Simulation summary

At the r2SCAN with HSE06 band edges level, P on N's site in rock-salt YN in Fm-3m (in the growth that favours it most) shows a formation energy (charge 0, Fermi level at VBM) of 2.20 eV. At the r2SCAN+rVV10 with HSE06 band edges level, Va_O in C14H8Cu2N6O in C2/c, monoclinic (in equilibrium with the phases into which the crystal would decompose) (remark: further charges may be stable) shows a formation energy (charge -1, Fermi level at VBM) of 3.46 eV. According to r2SCAN with HSE06 band edges, Ti vacancy in Ti2Ni2AlBi in I-42d (in the growth that favours it most) (remark: further charges may be stable) has a formation energy (charge 0, Fermi level at VBM) of 3.46 eV, a formation energy (charge -1, Fermi level at VBM) of 3.67 eV, a formation energy (charge -2, Fermi level at VBM) of 4.18 eV, a formation energy (charge -3, Fermi level at VBM) of 4.73 eV and a formation energy (charge -4, Fermi level at VBM) of 5.45 eV. According to r2SCAN+rVV10 with HSE06 band edges, La_Sr in rock-salt strontium monoselenide (in the growth that favours it most) (remark: further charges may be stable) has a formation energy (charge +1, Fermi level at VBM) of -2.36 eV and a formation energy (charge 0, Fermi level at VBM) of 0.66 eV. At the r2SCAN with HSE06 band edges level, N_O in KTaP2O6(P2O7) in P2_12_12_1, orthorhombic (site 4a at 0.01 0.27 0.51, in the growth that favours it most) shows a formation energy (charge 0, Fermi level at VBM) of 2.26 eV and a formation energy (charge -1, Fermi level at VBM) of 4.43 eV. At the r2SCAN with HSE06 band edges level, interstitial Br in RbSbBrF3 in P-1 (in the growth that favours it most) shows a formation energy (charge +1, Fermi level at VBM) of 0.96 eV, a formation energy (charge 0, Fermi level at VBM) of 2.39 eV and a formation energy (charge -1, Fermi level at VBM) of 4.02 eV. At the r2SCAN with HSE06 band edges level, Va_Sn in Ca2TiSnSi2O10 in P-1, triclinic (in the growth that favours it most) shows a formation energy (charge +4, Fermi level at VBM) of 1.33 eV, a formation energy (charge +3, Fermi level at VBM) of 1.94 eV, a formation energy (charge +2, Fermi level at VBM) of 3.18 eV, a formation energy (charge +1, Fermi level at VBM) of 4.58 eV, a formation energy (charge -1, Fermi level at VBM) of 8.71 eV and a formation energy (charge -3, Fermi level at VBM) of 13.87 eV. At the r2SCAN with HSE06 band edges level, O_i in Bi3(TeO6)(BO3) in P6_3, hexagonal (in the growth that favours it most) shows a formation energy (charge +2, Fermi level at VBM) of 1.04 eV, a formation energy (charge +1, Fermi level at VBM) of 1.77 eV, a formation energy (charge 0, Fermi level at VBM) of 2.50 eV, a formation energy (charge -1, Fermi level at VBM) of 4.39 eV and a formation energy (charge -2, Fermi level at VBM) of 5.99 eV. According to r2SCAN with HSE06 band edges, Va_Sb in Ba2LaSbO6 in R-3, rhombohedral (in the growth that favours it most) (remark: further charges may be stable) has a formation energy (charge -3, Fermi level at VBM) of 13.30 eV and a formation energy (charge -5, Fermi level at VBM) of 18.53 eV. According to r2SCAN+rVV10 with HSE06 band edges, Al_P in Sr3AlP3 in Cmce, orthorhombic (site 8f at 0 0.21 0.4, in the growth that favours it most) has a formation energy (charge +4, Fermi level at VBM) of -0.01 eV, a formation energy (charge +3, Fermi level at VBM) of 0.07 eV, a formation energy (charge +1, Fermi level at VBM) of 1.29 eV, a formation energy (charge 0, Fermi level at VBM) of 2.04 eV, a formation energy (charge -1, Fermi level at VBM) of 3.27 eV and a formation energy (charge -2, Fermi level at VBM) of 5.37 eV. According to r2SCAN with HSE06 band edges, Mg on Sc's site in LiScO2 in I41/amd (in the growth that favours it most) (remark: further charges may be stable) has a formation energy (charge +1, Fermi level at VBM) of 1.48 eV, a formation energy (charge 0, Fermi level at VBM) of 1.31 eV and a formation energy (charge -1, Fermi level at VBM) of 2.21 eV. According to r2SCAN with HSE06 band edges, Ho on Mg's site in Mg2Ti3O8 in P63mc (site 2b at 1/3 2/3 0.39, in the growth that favours it most) (remark: further charges may be stable) has a formation energy (charge +1, Fermi level at VBM) of -3.43 eV.